DFT-r2SCAN gives Mn4Co8Ga3Si (manganese cobalt gallium silicide) (R-3m) a magnetisation of 1.15 T and a spin polarisation at Fermi level of 48 %.
DFT-r2SCAN gives CuMoO4 (copper molybdenum oxide) (Cmcm) a nearest neighbours (Mo–O) of 1.71 Å and a nearest neighbours (Cu–O) of 1.98 Å.
r2SCAN+rVV10 gives AlGeSe3 (P-31m) a calculated layer band gap of 2.24 eV and a calculated layer least direct gap of 2.43 eV.
DFT-r2SCAN predicts that Fe2ZnGeN4 (I2_12_12_1) has a calculated band gap of 0.49 eV.
DFT-r2SCAN gives VAs (vanadium arsenide) (Cmcm) a largest spin moment within a sphere of 1.56 μB and a best other order less best altermagnet of -221 meV per magnetic atom.
r2SCAN+rVV10 predicts that La5MgTe8 (lanthanum magnesium telluride) (I-4) has a field gradient Vzz (Mg) of 1.77 ×10²¹ V/m², a field gradient's asymmetry (Mg) of 0.00, a quadrupole coupling size (Mg) of 8.51 MHz and a highest NQR line (Mg) of 2.55 MHz.
r2SCAN + SOC gives electrons as charge carriers in Li2Nb4O11 (lithium niobium oxide) (C2/m) a highest power factor over relaxation time (300 K) of 8.9 ×10¹⁰ W/(m K² s), a highest power factor over relaxation time (600 K) of 15 ×10¹⁰ W/(m K² s) and a highest power factor over relaxation time (900 K) of 19 ×10¹⁰ W/(m K² s).
r2SCAN+rVV10 predicts that I41/a BaWO4(001) on P21/c La2Si2O7(001) has a work of separation of 1.05 J/m², a shortest distance across of 2.17 Å and an interface dipole of 0.481 eV.
DFT-HSE06 gives Sc3TaN4 (scandium tantalum nitride) (Cmmm) a calculated band gap of 0.00 eV.
r2SCAN+rVV10 with HSE06 band edges predicts that monolayer SnS on Ru(10-10) (remark: this method failed a lab check: a barrier's change between two contacts, against spectra) has an electron barrier of 0.377 eV and a hole barrier of 1.761 eV.
r2SCAN+U gives Ba2CaCoV2F14 (C2/c) an electrons per atom (filled shells, Ba 5p) of 6.0, a band centre from the valence band top (filled shells, Ba 5p) of -11.63 eV, an electrons per atom (filled shells, Co 3d) of 7.1, a band centre from the valence band top (filled shells, Co 3d) of -2.85 eV, an electrons per atom (filled shells, V 3d) of 2.9 and a band centre from the valence band top (filled shells, V 3d) of -2.38 eV.
r2SCAN+U gives SrLaVO4 (strontium lanthanum vanadium oxide) (Cc) a volume of 13.6 Å³/atom.